Computed values

Formula, Space group, System, Method, Result
monoclinic CuInSSe, "Cc, No. 9", -, LDA, ΔH_f -0.5 eV atom⁻¹
hexagonal Y₁₀IrAl₃, "P6₃/mmc, No. 194", "(101̄0) surface plane, outermost layer 2 Y, subsurface Y and, on the other side, outermost layer Y, subsurface 2 Al", r²SCAN, avg. surface energy γ_s 1.14 J m-2; azimuthally averaged mean surface stress (tensile > 0) 1.4 N/m
cubic Rb₄SrPu₃O₁₂, "Im3̄m, No. 229", -, r²SCAN, elastic constant C11 201 GPa; elastic constant C12 44.9 GPa; elastic constant C44 41.2 GPa
tetragonal Ta₂NbRu₃, "P4/mmm, No. 123", -, r²SCAN, N(E_F) including spin-orbit coupling 0.56 per eV per atom; cohesion energy calculated with SO coupling 6.97 eV atom⁻¹